Computed values

According to r2SCAN, MgNaSe2TeY (space group R3m, no. 160) has a volume of the conventional unit cell (hexagonal axes) of 502.2 Å³ and a number of formula units Z of 3.